Computed values

NbWS2Se2 in P-3m1
functional: PBEsol+DMFT
electronic specific heat coefficient: 7.326 mJ/(mol K²)

HfNbCN in I4₁md
functional: PBEsol+DMFT
electronic specific heat coefficient: 2.936 mJ/(mol K²)

ScCoC₂ in Amm2
functional: PBEsol+DMFT
electronic specific heat coefficient: 4.812 mJ/(mol K²)

FeGe2 in I4/mcm, +2.4% biaxial strain in the (110) plane, other dimensions held
functional: PBEsol+DMFT
electronic specific heat coefficient: 36.84 mJ/(mol K²)

1T-palladium diselenide (PdSe2), under 5 GPa
functional: PBEsol+DMFT
electronic specific heat coefficient: 3.138 mJ/(mol K²)

Co₂Pt₂Ni₅ in C2/m
functional: PBEsol+DMFT
electronic specific heat coefficient: 174.60 mJ/(mol K²)

Y₂ScMo₉ in R3̄m
functional: PBEsol+DMFT
electronic specific heat coefficient: 31.31 mJ/(mol K²)

Co₄Si in I4/m, under uniaxial strain of -1.5% in the [001] direction
functional: PBEsol+DMFT
electronic specific heat coefficient: 35.430 mJ/(mol K²)

Sc₆Mn₃Al₂GaC₃ in C2/m
functional: PBEsol+DMFT
electronic specific heat coefficient: 17.13 mJ/(mol K²)

Co₇Pt in P6̄m2
functional: PBEsol+DMFT
electronic specific heat coefficient: 133.28 mJ/(mol K²)

Ni₄ZnSb in C2/m
functional: PBEsol+DMFT
electronic specific heat coefficient: 12.288 mJ/(mol K²)

MoRu₅ in Cmmm
functional: PBEsol+DMFT
electronic specific heat coefficient: 18.882 mJ/(mol K²)

ScRhAu2 in P4/mmm, -3% uniaxial strain along [110]
functional: PBEsol+DMFT
electronic specific heat coefficient: 1.100 mJ/(mol K²)

Ti₂NbSi₂ in P4/mbm
functional: PBEsol+DMFT
electronic specific heat coefficient: 6.275 mJ/(mol K²)

TiZnGa2 in P4/mmm
functional: PBEsol+DMFT
electronic specific heat coefficient: 2.952 mJ/(mol K²)

MgNiGaO₄ in Imma
functional: PBEsol+DMFT
electronic specific heat coefficient: 27.279 mJ/(mol K²)